Calculated properties

We ran DFT-r2SCAN on CaMoRuP2 (space group I-4m2) and found that its nearest neighbours (Mo–P) is 2.37 Å, its nearest neighbours (Ru–P) is 2.37 Å and its nearest neighbours (Ca–Mo) is 3.20 Å.

We ran r2SCAN+rVV10 on Na4Ce3PaSe8 (space group R-3m) and found that its nearest neighbours (Pa–Se) is 2.92 Å, its nearest neighbours (Ce–Se) is 2.98 Å and its nearest neighbours (Na–Se) is 3.02 Å.

When K3ScU2Se6 (space group C2/m) is calculated with r2SCAN+rVV10, the nearest neighbours (Sc–Se) is 2.78 Å, the nearest neighbours (U–Se) is 2.94 Å and the nearest neighbours (K–Se) is 3.23 Å.

When TiMn4Pd15 (space group P4/mmm) is calculated with DFT-r2SCAN, the nearest neighbours (Pd–Pd) is 2.73 Å, the nearest neighbours (Ti–Pd) is 2.73 Å and the nearest neighbours (Mn–Pd) is 2.75 Å.

When Ti3Co2Pd (space group P4/mmm) is calculated with DFT-r2SCAN, the nearest neighbours (Ti–Co) is 2.57 Å and the nearest neighbours (Ti–Pd) is 2.76 Å.

When Y3Rh5B2 (space group P4/mbm) is calculated with DFT-r2SCAN, the nearest neighbours (Rh–B) is 2.22 Å, the nearest neighbours (Y–B) is 2.85 Å and the nearest neighbours (Y–Rh) is 2.88 Å.

When Ca(NH3)2Br2 (space group C2/m) is calculated with r2SCAN+rVV10, the nearest neighbours (N–H) is 1.02 Å, the nearest neighbours (Ca–N) is 2.46 Å and the nearest neighbours (H–Br) is 2.59 Å.

We ran DFT-r2SCAN on SrNiIrSi2 (space group I-4m2) and found that its nearest neighbours (Ir–Si) is 2.36 Å, its nearest neighbours (Ni–Si) is 2.36 Å and its nearest neighbours (Sr–Si) is 3.20 Å.

We ran DFT-r2SCAN on Sr3Rh7P2 (space group R-3m) and found that its nearest neighbours (Rh–P) is 2.28 Å, its nearest neighbours (Rh–Rh) is 2.73 Å and its nearest neighbours (Sr–Rh) is 3.26 Å.

We ran r2SCAN+rVV10 on AgUBr6 (space group C2) and found that its nearest neighbours (U–Br) is 2.68 Å and its nearest neighbours (Ag–Br) is 2.74 Å.

We ran DFT-r2SCAN on PrMo6Se8 (space group R-3) and found that its nearest neighbours (Mo–Se) is 2.52 Å and its nearest neighbours (Pr–Se) is 2.91 Å.

We ran r2SCAN+rVV10 on C12H10N2O5 (space group P-1) and found that its nearest neighbours (H–O) is 1.02 Å, its nearest neighbours (H–N) is 1.04 Å, its nearest neighbours (C–H) is 1.08 Å, its nearest neighbours (O–N) is 1.24 Å, its nearest neighbours (C–O) is 1.25 Å and its nearest neighbours (C–N) is 1.34 Å.

When YZrCo8B2 (space group Cmmm) is calculated with DFT-r2SCAN, the nearest neighbours (Co–B) is 2.03 Å, the nearest neighbours (Co–Co) is 2.39 Å, the nearest neighbours (Y–Co) is 2.79 Å and the nearest neighbours (Zr–B) is 2.81 Å.

We ran DFT-r2SCAN on PdAu5Zn6 (space group Immm) and found that its nearest neighbours (Pd–Zn) is 2.66 Å and its nearest neighbours (Au–Zn) is 2.68 Å.

We ran DFT-r2SCAN on AgPd(BF4)2 (space group C2/m) and found that its nearest neighbours (B–F) is 1.38 Å, its nearest neighbours (Pd–F) is 2.20 Å and its nearest neighbours (Ag–F) is 2.52 Å.

We ran DFT-r2SCAN on Sc3Ir6Si5 (space group Pmmn) and found that its nearest neighbours (Ir–Si) is 2.36 Å, its nearest neighbours (Sc–Ir) is 2.69 Å and its nearest neighbours (Sc–Si) is 2.82 Å.

We ran r2SCAN+U+rVV10 on LaFe2Br8 (space group Cm) and found that its nearest neighbours (Fe–Br) is 2.29 Å and its nearest neighbours (La–Br) is 2.87 Å.

When SrPd3Be2 (space group P6/mmm) is calculated with DFT-r2SCAN, the nearest neighbours (Pd–Be) is 2.37 Å and the nearest neighbours (Sr–Be) is 3.24 Å.

When Fe2AlB2 MAB phase is calculated with DFT-r2SCAN, the nearest neighbours (B–B) is 1.74 Å, the nearest neighbours (Fe–B) is 2.13 Å and the nearest neighbours (Al–B) is 2.25 Å.

We ran DFT-r2SCAN on FeCoNiAl (space group F-43m) and found that its nearest neighbours (Co–Al) is 2.48 Å, its nearest neighbours (Fe–Co) is 2.48 Å and its nearest neighbours (Fe–Ni) is 2.48 Å.

When Ce4ZrO10 (space group R-3m) is calculated with DFT-r2SCAN, the nearest neighbours (Zr–O) is 2.14 Å and the nearest neighbours (Ce–O) is 2.32 Å.

We ran DFT-r2SCAN on copper molybdate (CuMoO4) (space group P-1) and found that its nearest neighbours (Mo–O) is 1.70 Å and its nearest neighbours (Cu–O) is 1.89 Å.

When Th5AsS4 (space group Immm) is calculated with DFT-r2SCAN, the nearest neighbours (Th–S) is 2.86 Å and the nearest neighbours (Th–As) is 2.89 Å.

When BaIn2Sn9 (space group R-3m) is calculated with DFT-r2SCAN, the nearest neighbours (Sn–Sn) is 3.04 Å, the nearest neighbours (In–Sn) is 3.49 Å and the nearest neighbours (Ba–Sn) is 3.85 Å.